Computed values

| Formula | Symmetry | Case | Functional | Average lattice thermal conductivity at 300 K from the Boltzmann transport equation with a machine-learned potential [W m⁻¹ K⁻¹] | Largest eigenvalue of the κ_l tensor at 300 K (MLIP + BTE) [W m⁻¹ K⁻¹] | MLIP-BTE phonon thermal conductivity at 300 K, minimised over all directions [W m⁻¹ K⁻¹] | κ_L anisotropy (max/min) at 300 K from the phonon BTE with an ML potential | Mean lattice contribution to the thermal conductivity at 300 K with all elements monoisotopic (Boltzmann equation, machine-learnt potential) [W m⁻¹ K⁻¹] | Average phonon linewidth-to-frequency ratio at 300 K from the Boltzmann transport equation with a machine-learned interatomic potential [%] |
|---|---|---|---|---|---|---|---|---|---|
| Li₃Cs₃Sb₂ | R3̄m, no. 166 | temperature: 300 | Boltzmann equation in PET-OMAD, on a structure that the potential relaxed and DFT didn't | 0.61 | 0.68 | 0.48 | 1.42 | 0.62 | 6.2 |